{"compound": "AuCu2Hg", "space_group": "I-4m2, no. 119", "method": "RPA@r²SCAN", "ΔE_f [eV atom⁻¹]": 0.0}